First-principles data

Rb2GaSb2 (Pnma) | r2SCAN+rVV10 shifted to the HSE06 gap | refractive index in the long-wavelength limit 2.75 | electronic contribution to the dielectric constant 7.56 | real part of the complex refractive index at 589 nm 3.33 | birefringence in the long-wavelength limit 0.886 | refractive-index anisotropy at 589 nm 1.660 | direct-transition absorption onset at α = 1 × 10⁴ cm⁻¹ 1.55 eV
CuGa4AlTe8 (P-42m) | r2SCAN+rVV10+SOC | formation energy from the elements -0.4 eV atom⁻¹